C<sub>23</sub>H<sub>32</sub>N<sub>4</sub> [P1, triclinic] | r²SCAN+rVV10 | cell volume V 491.5 Å³ | number of atoms in the cell 59
cubic CsCaBr<sub>3</sub> | PET-OMat-S (machine-learned potential) | cell volume V (5 atoms) 192.2 Å³ | volume per atom 38.45 Å³
Fe<sub>2</sub>CoPb [F-43m, cubic] | revTPSS | cell volume V (Z = 4) 216.3 Å³ | volume per atom 13.52 Å³
Si<sub>3</sub>As<sub>4</sub> [P-43m, cubic] | PET-OMAD-S (machine-learned potential) | cell volume V 147.9 Å³ | number of atoms in the cell 7
YbB<sub>6</sub> [Pm-3m, cubic] | SCAN | cell volume V 68.74 Å³ | number of atoms in the cell 7
Be<sub>6</sub>Ga<sub>8</sub>AlSi<sub>6</sub>B<sub>3</sub>N<sub>24</sub> [P1, triclinic] | HSE06 | cell volume V (Z = 1) 428.6 Å³
Pb<sub>2</sub>HgS<sub>3</sub> [C2/m, monoclinic] | SevenNet-l3i5 (machine-learned potential) | cell volume V 315.3 Å³ | number of formula units Z 2 | volume per atom 26.28 Å³
InScN<sub>2</sub> [P3m1, trigonal] | PET-MAD-S 1.6 (machine-learned potential) | cell volume V 59.85 Å³ | number of formula units Z 1
Pt<sub>5</sub>Cu<sub>6</sub>Zn [Immm, orthorhombic] | PBEsol | cell volume V (24 atoms) 314.7 Å³
rock-salt ScN [Fm-3m, cubic] | LDA | cell volume V 86.99 Å³ | number of atoms in the cell 8 | volume per atom 10.87 Å³
In<sub>3</sub>AlP<sub>3</sub>As [R3m, rhombohedral] | PET-OMAD-S (machine-learned potential) | cell volume V (hexagonal axes, 24 atoms) 592.6 Å³
Sn<sub>6</sub>Si<sub>5</sub>Ge [Cm, monoclinic] | r²SCAN+D3(BJ) | cell volume V (Z = 2) 645.9 Å³
Re<sub>2</sub>MnCuSi<sub>5</sub> [Imm2, orthorhombic] | r²SCAN | cell volume V (Z = 2) 221.0 Å³
Ta2GaC [R-3m] | PBEsol | cell volume V (hexagonal axes, 12 atoms) 170.8 Å³
CuAlCOCl4 [P-1] | r²SCAN+D4 | cell volume V 370.6 Å³ | number of atoms in the cell 16 | volume per atom 23.17 Å³
CuIn3 [P63/mmc] | PET-OMat-S (machine-learned potential) | cell volume V (Z = 2) 188.6 Å³
GeOsSe [Pmn21] | r²SCAN | cell volume V 105.0 Å³ | number of atoms in the cell 6
USi<sub>3</sub> [Pm-3m, cubic] | LAK | cell volume V (4 atoms) 66.32 Å³
Tl3SmAc2Se6 [C2/m] | r²SCAN+rVV10 | cell volume V 777.1 Å³ | number of formula units Z 2
Sc<sub>3</sub>Mn<sub>4</sub>Fe<sub>14</sub>In<sub>4</sub>Sn<sub>14</sub> [Amm2, orthorhombic] | r²SCAN | cell volume V (Z = 2) 1360 Å³
InHSe [P-1, triclinic] | rev-vdW-DF2 | cell volume V (Z = 2) 151.8 Å³
Fe<sub>5</sub>Co<sub>2</sub> [P-1, triclinic] | r²SCAN | cell volume V 80.15 Å³ | number of atoms in the cell 7
HfCo<sub>3</sub>B<sub>2</sub> [P6/mmm, hexagonal] | r²SCAN | cell volume V (Z = 1) 60.18 Å³
In<sub>5</sub>GaSb<sub>2</sub>As<sub>4</sub> [Pm, monoclinic] | PBE | cell volume V (12 atoms) 369.5 Å³
MnPt<sub>2</sub>Ga [Fm-3m, cubic] | LDA | cell volume V 225.3 Å³ | number of formula units Z 4
Zr<sub>3</sub>GeO<sub>8</sub> [I-42m, tetragonal] | r²SCAN | cell volume V (Z = 2) 264.4 Å³ | volume per atom 11.02 Å³
ZnInGaTe<sub>4</sub> [I-4, tetragonal] | HSE06 | cell volume V 455.4 Å³ | number of formula units Z 2
Fe<sub>14</sub>CoNi [Cmmm, orthorhombic] | SevenNet-0 (machine-learned potential) | cell volume V 373.8 Å³ | number of formula units Z 2 | volume per atom 11.68 Å³
Sc<sub>2</sub>B<sub>3</sub>N<sub>5</sub> [C2, monoclinic] | PBEsol | cell volume V (Z = 2) 173.1 Å³
SrZn<sub>2</sub>Sb<sub>2</sub> [P-3m1, trigonal] | PBE | cell volume V 139.3 Å³ | number of atoms in the cell 5 | volume per atom 27.87 Å³
K<sub>2</sub>Na<sub>6</sub>Ni<sub>3</sub>Ga<sub>4</sub> [P-3m1, trigonal] | r²SCAN+rVV10 | cell volume V (30 atoms) 900.9 Å³ | volume per atom 30.03 Å³
CdBe<sub>3</sub>S<sub>3</sub>Se [Pmm2, orthorhombic] | r²SCAN | cell volume V (8 atoms) 140.3 Å³